crystal	symmetry	functional	remark	result
CsRbZnSe	F-43m	PBEsol+D3(BJ)	-	elastic constant C44 17.45 GPa; Poisson's ratio ν_H in the Hill approximation 0.293; longitudinal wave velocity of the polycrystalline aggregate 2.660 km s⁻¹; polycrystalline shear wave velocity 1.440 km s⁻¹; Debye temperature derived from elastic moduli 149.9 K
YFe2Al2	I4/mmm	DFT-HSE06	doubtful: it relaxed to a cell whose proportions differ from the given one's by over 8%	elastic constant C44 47.88 GPa; max. atomic spin moment m_s 2.932 Bohr magnetons
TaAu5	P4/mmm	PET-OMAD-S (machine-learned potential)	-	elastic constant C44 48.61 GPa; Poisson's ratio ν_H in the Hill approximation 0.414; longitudinal wave velocity of the polycrystalline aggregate 3.327 km s⁻¹; polycrystalline shear wave velocity 1.277 km s⁻¹; Debye temperature derived from elastic moduli 167.8 K
BaCaF2	R-3m	PET-MAD-S 1.6 (machine-learned potential)	-	elastic constant C44 22.31 GPa; Poisson's ratio ν_H in the Hill approximation 0.260; longitudinal wave velocity of the polycrystalline aggregate 4.656 km s⁻¹; polycrystalline shear wave velocity 2.651 km s⁻¹; Debye temperature derived from elastic moduli 293.8 K